First-principles data

Task: estimate the r2SCAN result for ScZrZn4Ga2 [P-6m2, hexagonal].
Answer: unit cell volume (8 atoms) 133.4 Å³

Q: What does SevenNet-l3i5 (machine-learned potential) give for TaNb2C3 [P-6m2, hexagonal]?
A: The unit-cell volume is 140.8 Å³ and the number of atoms in the cell is 12.

Task: estimate the SevenNet-0 (machine-learned potential) result for AlB2-type titanium diboride.
Answer: volume of the unit cell 25.77 Å³ and number of atoms in the cell 3

Q: What does r²SCAN+rVV10 give for CuPSe2 [P2_1/c, monoclinic]?
A: The unit cell volume is 348.0 Å³, the number of formula units Z is 4 and the volume per atom is 21.75 Å³.